DFT (r2SCAN) predicts that tau-B$_6$Ni$_{21}$Ta$_2$ has a mean Bader basin volume (Ta) of 12.9 Å³, a mean Bader basin volume (Ni) of 10.2 Å³ and a mean Bader basin volume (B) of 7.1 Å³.

DFT (r2SCAN) gives orthorhombic In$_5$La$_2$Ni$_4$ (#69) a mean Bader basin volume (La) of 24.1 Å³, a mean Bader basin volume (Ni) of 17.2 Å³ and a mean Bader basin volume (In) of 23.2 Å³.